RbNaCeF6 in P-31c | r2SCAN + SOC | VB spin splitting: 0.00 meV | valence-band spin-splitting coefficient α: 0.00 eV Å | conduction-band spin splitting Δc: 0.00 meV | conduction-band spin-splitting coefficient α: 0.00 eV Å
Bi2WO6 (BWO) in P42/mnm | r2SCAN + SOC | VB spin splitting: 0.00 meV | valence-band spin-splitting coefficient α: 0.00 eV Å | conduction-band spin splitting Δc: 0.00 meV | conduction-band spin-splitting coefficient α: 0.00 eV Å